DFT-r2SCAN gives SnSi9 (Cm) a unit cell volume of 428.6 Å³ and a number of formula units Z of 2. r²SCAN+rVV10 gives tetragonal LiVO2F2 (#109) a volume of the unit cell (24 atoms) of 234.0 Å³. HSEsol predicts that GdAlO3 perovskite (Pnma) has a cell volume (20 atoms) of 202.6 Å³. DFT-r2SCAN gives tetragonal ZnIn2SnN4 (#82) a unit cell volume of 232.2 Å³ and a number of atoms in the cell of 16. DFT-r2SCAN predicts that cubic K2Pb2O3 (#199) has a unit cell volume of 603.1 Å³, a number of formula units Z of 4 and a volume per atom of 21.54 Å³. DFT-r2SCAN gives rhombohedral ordered PbSnSe0.25Te1.75 (#160) a cell volume V (hexagonal axes) of 1579 Å³ and a number of atoms in the cell of 48. DFT-PBEsol gives SrCa2Pt9 (R-3m) a unit cell volume (hexagonal axes, 36 atoms) of 655.2 Å³. SOGGA gives orthorhombic MoTi3CN (#38) a volume of the conventional unit cell (12 atoms) of 146.7 Å³. PET-MAD-S 1.6 (machine-learned potential) predicts that WC-type NbN (#187) has a cell volume (2 atoms) of 21.92 Å³. DFT-PBE gives tetragonal BaAl2 (#129) a cell volume (6 atoms) of 176.1 Å³ and a volume per atom of 29.35 Å³. DFT-r2SCAN gives trigonal SrTaSbO6 (#149) a conventional cell volume (9 atoms) of 130.9 Å³. DFT-PBE gives trigonal AlLuO3 (#156) a cell volume (5 atoms) of 60.50 Å³. DFT-r2SCAN gives tetragonal Ti5NbNi4 (#123) a volume of the conventional unit cell (10 atoms) of 142.7 Å³. r²SCAN+rVV10 predicts that cubic La3Ag3Bi4 (#220) has a volume of the unit cell of 1109 Å³ and a number of atoms in the cell of 40. DFT (LDA) predicts that Cu2CdSiSe2Te2 (C2) has a cell volume V (16 atoms) of 386.4 Å³. r²SCAN+rVV10 gives rhombohedral In2Se3 (#160) a cell volume (hexagonal axes) of 409.5 Å³, a number of atoms in the cell of 15 and a volume per atom of 27.30 Å³.